Computed values

- BiLa3Sc4O12 (space group P1), biaxial ε∥ = +1%, (001) plane: mBEEF calculated min. direct gap 3.845 eV
- Pd2Si (space group Pnma): r2SCAN meta-GGA phonon free energy at 50 K 35 meV/atom, phonon free energy at 100 K 31 meV/atom, phonon free energy at 200 K 13 meV/atom, phonon free energy at 298 K -15 meV/atom, phonon free energy at 600 K -143 meV/atom, phonon free energy at 1000 K -373 meV/atom
- ScLaS3 (space group Pnma): r2SCAN meta-GGA K/μ 1.89, speed of sound (longitudinal) 5.57 km s⁻¹, transverse elastic wave velocity vt 3.10 km s⁻¹, mean sound velocity vm 3.45 km s⁻¹, TD 369 K, κ_min 0.84 W m⁻¹ K⁻¹
- Ba3B2N4 (space group Immm): r2SCAN meta-GGA effective mass of electrons 1.10 m₀
- a-(HfO2)0.847(Y2O3)0.058(TiO2)0.095: r²SCAN+rVV10 (remark: a learned potential made the glass) ion-clamped dielectric constant 4.43, static dielectric constant κ 20.1
- Al2Fe5W (space group I4/mmm): r2SCAN meta-GGA single-crystal elastic constant C11 253 GPa, single-crystal elastic constant C12 9.9 GPa, single-crystal elastic constant C13 130 GPa, single-crystal elastic constant C33 210 GPa, single-crystal elastic constant C44 121 GPa, single-crystal elastic constant C66 27.2 GPa
- V2HfN (space group Cmmm), lattice parameters set to HfTi2N values: DFT-LDA total magnetic moment per atom 0.07 μ_B/atom
- MnV4O20As3 (space group P-4): HSE06 hybrid DFT calculated SOC-corrected band gap 2.72 eV
- BiSrCsBr6 (space group P312): HSE06 hybrid DFT calculated E_gap 4.35 eV
- Ni2GaSbO6 (space group R3), at 600 K: r²SCAN+U cubic-to-harmonic force ratio in percent at classical thermal displacements 20, percentage share of four-phonon interactions in the scattering of heat-conducting phonons 8, percentage of κ_lat carried by phonon coherences 8
- RuAu2F8 (space group P-1): r²SCAN+rVV10 single-crystal elastic constant C45 0.5 GPa, single-crystal elastic constant C46 -2.8 GPa, single-crystal elastic constant C56 3.4 GPa
- Cd2InPN4 (space group Pmn21): DFT (PBEsol) K0 152 GPa
- Fe5GaP (space group P4/mmm): r2SCAN meta-GGA calculated E_gap 0.00 eV
- α-VTeO4 (space group P21/c): r²SCAN+U+rVV10 single-crystal elastic constant C46 2.9 GPa
- CoPtFe3Mn3 (space group P4mm), (001)-plane biaxial strain: +1.5%, cell clamped out of plane: DFT (PBEsol) (remark: doubtful) N(E) within ~0.2 eV of EF 1.218 states/eV per atom, electron spin polarization in an energy window around EF 1.71 %, largest local spin magnetic moment μ_spin 2.086 μB, strain energy 6.464 meV/atom, direction-averaged in-plane stress σip (positive for tension) 6.297 GPa
- NbCaO4 (space group P-1): r2SCAN meta-GGA phonon free energy at 50 K 69 meV/atom, phonon free energy at 100 K 68 meV/atom, phonon free energy at 200 K 59 meV/atom, phonon free energy at 298 K 43 meV/atom, phonon free energy at 600 K -42 meV/atom, phonon free energy at 1000 K -209 meV/atom